1. Rb7NaBe2O6 (P-1, No. 2): r²SCAN unit cell volume 613.4 Å³, number of formula units Z 2
2. Ru5Pt (P-6m2, No. 187): PET-OMAD-S (machine-learned potential) unit cell volume (6 atoms) 81.53 Å³